Simulation summary

DFT-r2SCAN run on HgZn2S3 in Fdd2, self-trapped hole (remark: no self-trapped carrier was found) finished: EST = 0.00 eV
DFT-r2SCAN run on Ti2Ir9Zn in #123 finished: color coordinate L* = 83, a* (CIELAB colour) = -1, b* = -3, C* (CIELAB color) = 3
DFT-r2SCAN run on BaSiO3 in #15, (11-1) surface plane, O (out of SiO) termination above O, Si (out of SiO) and O, from the bulk band edges finished: conduction band minimum below the vacuum level = 1.4 eV
r²SCAN+rVV10 run on Ba6As2NS in #14 finished: number of 5p electrons per barium atom in filled states = 6.0, centre of gravity of the occupied Ba 5p states with respect to the Fermi energy = -14.24 eV, number of 4s electrons per arsenic atom in filled states = 1.8, centre of gravity of the occupied As 4s states with respect to the Fermi energy = -10.08 eV, number of 4p electrons per arsenic atom in filled states = 4.8, centre of gravity of the occupied As 4p states with respect to the Fermi energy = -2.13 eV
DFT-r2SCAN run on SrIr2PdGa4 in R-3m finished: abs(CQ) for Pd = 10.1 MHz, highest NQR transition frequency for Pd = 3.03 MHz
r²SCAN+SOC run on Rb3TeO3F3 in #146 finished: r2SCAN+SOC band gap = 3.51 eV
DFT-r2SCAN run on V3WRu2 in #123 finished: dip position in the reflection spectrum = 650 nm, reflectance at the dip = 59 %
DFT-r2SCAN run on NaLi6SbO6 in #166 finished: electron effective mass in the ab plane = 0.46 m_e, electron effective mass along c = 0.58 m_e
DFT-r2SCAN run on SrNiC in #139 finished: magnetic moment per atom = 0.0 Bohr magnetons per atom
DFT (LDA) run on Cu2TeBr6 in #148 finished: CBM effective mass = 0.56 m_e
HSE06+SOC run on LiUO2(AsO4)·4H2O in #85, mobile electrons (remark: The electrons are so heavy that they may hop rather than move in bands, which the calculation assumes) finished: peak relaxation-time-normalized power factor at room temperature = 0.55 ×10¹⁰ W/(m K² s), peak relaxation-time-normalized power factor at 600 K = 0.54 ×10¹⁰ W/(m K² s), peak relaxation-time-normalized power factor at 900 K = 0.48 ×10¹⁰ W/(m K² s)
DFT-r2SCAN run on Ra2BaIrO6 in #12 finished: volume = 17 Å³/atom